DFT results

Task: estimate the PBEsol result for intermetallic Na$_4$Au$_3$ (Cmmm).
Answer: unit cell volume (14 atoms) 281.4 Å³